CoPt₃O₆ (space group Cmmm) | r²SCAN+U | largest local moment 2.66 μB | magnetization 0.00 T | energy by which FM order is favored over the best competing order -4 meV per magnetic atom
Heusler Pd₂MnAl (space group Fm3̄m) | DFT (r2SCAN) (remark: the magnetic order is undecided) | largest local moment 4.07 μB | magnetization 0.88 T | abs((N_↑ − N_↓)/(N_↑ + N_↓)) at E_F 19 % | energy by which FM order is favored over the best competing order 1 meV per magnetic atom [expt.: Pd2MnAl (phase not stated): ordered moment = 4.4 μB (for Mn, disordered, neutron diffraction)]
Cu₃(BO₃)₂ (copper orthoborate) (space group C2/m) | r²SCAN+U | largest local moment 0.73 μB | magnetization 0.00 T | energy by which FM order is favored over the best competing order -15 meV per magnetic atom
VFe₄Co (space group P4/mmm) | DFT (r2SCAN) | largest local moment 2.96 μB | magnetization 1.71 T | abs((N_↑ − N_↓)/(N_↑ + N_↓)) at E_F 22 %
LiCa₇V₄O₁₂ (space group P3m1) | hybrid DFT (HSE06) | largest local moment 2.23 μB | magnetization 0.04 T | energy by which FM order is favored over the best competing order -70 meV per magnetic atom
Sc7BCl12 (space group R3) | DFT (r2SCAN) | largest local moment 0.32 μB | magnetization 0.00 T
SrRu₂O₄ (space group I4₁md) | DFT (r2SCAN) | largest local moment 1.12 μB | magnetization 0.00 T | abs((N_↑ − N_↓)/(N_↑ + N_↓)) at E_F 0.00 % | energy by which FM order is favored over the best competing order -52 meV per magnetic atom
Co₃Si₅ (space group Cmcm) | DFT (r2SCAN) | largest local moment 0.31 μB | magnetization 0.00 T | abs((N_↑ − N_↓)/(N_↑ + N_↓)) at E_F 0.00 % | energy by which FM order is favored over the best competing order -4.1 meV per magnetic atom
Sc₉Co₃Sn₄ (space group Pm3̄m) | DFT (r2SCAN) | largest local moment 1.89 μB | magnetization 0.04 T | abs((N_↑ − N_↓)/(N_↑ + N_↓)) at E_F 19 % | energy by which FM order is favored over the best competing order -76 meV per magnetic atom
MnCoIrSi (space group F-43m) | DFT (r2SCAN) | largest local moment 3.33 μB | magnetization 1.28 T | abs((N_↑ − N_↓)/(N_↑ + N_↓)) at E_F 14 % | energy by which FM order is favored over the best competing order 104.1 meV per magnetic atom
Rb₄Ba₆Ni₅Ir₅O₃₀ (space group R3̄m) | DFT (r2SCAN) (remark: the magnetic order is undecided) | largest local moment 1.77 μB | magnetization 0.25 T | energy by which FM order is favored over the best competing order 0.0 meV per magnetic atom
Mn5CoGe2 (space group Amm2) | DFT (r2SCAN) | largest local moment 3.69 μB | magnetization 1.30 T | abs((N_↑ − N_↓)/(N_↑ + N_↓)) at E_F 9 % | energy by which FM order is favored over the best competing order -67 meV per magnetic atom
Mn₅Os₂Ga (space group P4̄m2) | DFT (r2SCAN) | largest local moment 3.68 μB | magnetization 0.50 T | abs((N_↑ − N_↓)/(N_↑ + N_↓)) at E_F 38 %